First-principles data

| Formula | Symmetry | Theory | Remark | Result |
|---|---|---|---|---|
| antiferroelectric orthorhombic NaNbO₃ | Pbcm | HSE06+D3 | - | unit-cell volume 458.4 Å³; number of formula units Z 8 |
| α-GaN | - | r2SCAN | - | unit-cell volume (Z = 2) 45.49 Å³ |
| double perovskite BaNdMn₂O₆ | - | PBEsol | - | unit-cell volume (Z = 1) 113.9 Å³ |
| HfOTe | P4/nmm | PET-OMat-S+D3(BJ) (machine-learned potential) | doubtful: it relaxed to a cell whose proportions differ from the given one's by over 8% | unit-cell volume 111.1 Å³; number of formula units Z 2; volume per atom 18.51 Å³ |
| SrPt₃Ge₂ (strontium platinum germanide) | P6/mmm | r2SCAN | - | unit-cell volume (6 atoms) 112.2 Å³; volume per atom 18.70 Å³ |
| intermetallic Y₇Co₆Al₅ | Pmc2₁ | r2SCAN | - | unit-cell volume 692.3 Å³; number of atoms in the cell 36 |
| Cd₂P₂O₇ | C2/m | r2SCANh | - | unit-cell volume (Z = 2) 272.8 Å³ |
| Li₄Ni₃TeO₈ | R3̄m | PBE+U | - | unit-cell volume (hexagonal axes) 457.4 Å³; number of formula units Z 3 |
| Hf2Si2PBr | P4mm | revPBE | - | unit-cell volume (6 atoms) 113.0 Å³ |
| Rb₂IrCl₆ (rubidium iridium chloride) | Fm3̄m | r2SCAN+rVV10 | - | unit-cell volume 931.3 Å³; number of formula units Z 4 |
| InAlAs₂ (indium aluminum arsenide) | P3m1 | r2SCAN | - | unit-cell volume (4 atoms) 102.2 Å³ |
| intermetallic La₂Au₃Cu | Pmm2 | r2SCAN | - | unit-cell volume (Z = 1) 141.2 Å³ |
| PrCo₆GaSi₅ (praseodymium cobalt gallium silicide) | P6mm | PBE | - | unit-cell volume 168.7 Å³; number of atoms in the cell 13; volume per atom 12.98 Å³ |
| spinel ZnSc₂S₄ | - | r2SCAN | - | unit-cell volume 1158 Å³; number of atoms in the cell 56 |
| intermetallic MnOs₂Al₃ | Cmmm | PBEsol | - | unit-cell volume (Z = 2) 160.5 Å³; volume per atom 13.38 Å³ |
| NiCr₂SnO₆ (nickel chromium tin oxide) | R3 | PBEsol | - | unit-cell volume (hexagonal axes) 305.5 Å³; number of atoms in the cell 30 |